DFT results

crystal	symmetry	system	functional	net magnetic moment μ [Bohr magnetons per atom]
orthorhombic Pd2RhBa6	Pnnm	-	r2SCAN	0.0
monoclinic TiZr3N5	Cm	-	r2SCAN	0.0
triclinic C16H22Ce2O14P4	P-1	-	r2SCAN+rVV10	0.0
trigonal Pd2Co9Fe	P3m1	on the lattice of FeCo9Ni2	LDA	1.3